formula; symmetry; theory; spacing between the uppermost valence band and the next one of like spin [eV]
Ba2RhOF6; Cc; r²SCAN; 0.14